Calculated properties

Compound & Space group & Method & Volume of the unit cell (8 atoms) [Å³] \\
\hline
NbAl3 & Cmmm & PET-OMat-S (machine-learned potential) & 132.8 \\